With r²SCAN, we obtain for HfScLaCaO6 (P2_1, No. 4) a bulk elastic modulus of 167 GPa.

Calculations on HfCd3Na2O6 (Fddd, No. 70) with HSE06 yield a calculated Eg (direct) of 2.92 eV, a theoretical density of 7.19 g/cm3 and an E_compound − E_competing phases of 32 meV per atom.

Calculations on AlRh3Fe2 (Cmmm, No. 65) with r²SCAN yield a mean Fe Bader volume of 10.2 Å³, a mean Rh Bader volume of 18.1 Å³ and a mean Al Bader volume of 5.3 Å³.

Calculations on ZnLi4F7 (Cm, No. 8) with HSE06 yield a calculated energy band gap of 0.22 eV.

Calculations on IrSiSe (P2_1/c, No. 14) (at 600 K) with r²SCAN yield a cubic anharmonicity of the forces at classical thermal amplitudes as a percentage of the harmonic term of 17, a percentage of the inverse lifetime of heat-carrying phonons due to four-phonon collisions of 4 and a percentage contribution of tunneling to thermal conductivity of 1.

Calculations on MnBa2Se2F2 (P-4m2, No. 115) with HSE06 yield an optical permittivity ε_opt of 4.24, a refraction index of 2.06, a birefringence magnitude of 0.184, a normal-incidence reflectivity from ε∞ of 0.120 and an electronic polarizability of 20.9 Å³ per formula unit.

Calculations on Ir4SiP (P4/mmm) with PBEsol+SOC yield a Drude plasma frequency in the a direction of 7.6 eV and a c-axis plasma frequency of 7.3 eV.

Calculations on a dilute O impurity in TaTiSc4C5 (Cm, No. 8) with r²SCAN yield a heat of solution of oxygen on the carbon sublattice of -6.58 eV, an E_sol(O_C) at the solubility limit of 0.27 eV and a volume change per O atom substituting for C of -1.8 Å³.

Calculations on Fe2LaBa2O7 (I4/mmm, No. 139) with HSE06 yield a calculated band gap in one spin channel of 2.79 eV.

With r²SCAN, we obtain for RuCePO (P4/nmm, No. 129) a shortest Ru–P distance of 2.31 Å and a shortest Ce–O distance of 2.34 Å.

Calculations on GaBiSr2S5 (Cmc2_1, No. 36) with r2SCAN+rVV10 and r2SCAN yield a stiffness matrix element C44 of 22.1 GPa, a stiffness matrix element C55 of 42.0 GPa and a stiffness matrix element C66 of 30.7 GPa.

With r²SCAN, we obtain for PtCoW (Imm2, No. 44) a V/N of 13.8 A^3/atom.